Simulation summary

CuLa2Ca (space group P4/mmm) by WC => ΔE_f 0.0 eV per atom
C15H14ClN5O4 (space group C2/c) by r2SCAN+rVV10 => ΔE_f -0.1 eV per atom
BiAlO3 (space group Cm) by HSE => ΔE_f -2.1 eV per atom
BiNa2Tl (space group Pmmn) by vdW-DF-cx => ΔE_f -0.3 eV per atom
CaMgO2 (calcium magnesium oxide) (space group P4/nmm) by r2SCAN+rVV10 => ΔE_f -2.9 eV per atom
ScSbO4 (space group P21212) by r²SCAN => ΔE_f -2.5 eV per atom
Sr0.35Ca0.65WO4 (space group I41/a), random alloy by r²SCAN => ΔE_f -2.9 eV per atom
NaCaTiTaO6 (space group Pc) by r²SCAN => ΔE_f -3.2 eV per atom
Ti3Te (space group Pm-3m) by HSE (remark: doubtful: it includes the strain energy of another functional's geometry) => ΔE_f -0.4 eV per atom
SrYB2O6 (space group C2/c) by r²SCAN => ΔE_f -2.9 eV per atom
LuBiSn2O7 (space group Fd-3m), disordered solid solution by r²SCAN (remark: The cell didn't keep the structure that is given, since the atoms of one kind of site moved 0.22 Å together, so its values are those of a distorted form) => ΔE_f -2.2 eV per atom
Mo2WTa2S10 (space group Cm) by rVV10 => ΔE_f -1.0 eV per atom
HfVNi2Ge2 (space group Pmm2), 1 + 1 superlattice by RPA@PBEsol (remark: doubtful: it includes the strain energy of another functional's geometry) => ΔE_f -0.4 eV per atom
InPdSb (space group P3m1) by WC (remark: doubtful: it includes the strain energy of another functional's geometry) => ΔE_f -0.2 eV per atom
Al9WNbAg (space group Fmm2) by GGA-PBEsol => ΔE_f -0.1 eV per atom
Ga3Au4ScSr2 (space group P-4m2) by r²SCAN => ΔE_f -0.7 eV per atom
α-tetraphosphorus pentasulfide by rVV10 => ΔE_f -0.2 eV per atom; vs measured: formation enthalpy = -72.8 kcal/mol, or -0.351 eV/atom (298 K)
ScRu2Al2 (space group P4/mbm) by r²SCAN => ΔE_f -0.6 eV per atom
Mg6InAl (space group P4/mmm) by optB88-vdW => ΔE_f -0.1 eV per atom
CrBaO3 (space group C222_1) by r2SCAN+U => ΔE_f -2.6 eV per atom
PtIr7Rh2 (space group P-1) by r²SCAN => ΔE_f 0.0 eV per atom
Ni2Hf4AsP (space group P-1) by r2SCAN+rVV10 (remark: doubtful: it includes the strain energy of another functional's geometry) => ΔE_f -1.0 eV per atom
orthorhombic ytterbium ferrite by r2SCAN+rVV10, corrected for spin-orbit coupling => ΔE_f -2.7 eV per atom
Nb8NiPTe8 (space group P422) by r2SCAN+rVV10 => ΔE_f -0.6 eV per atom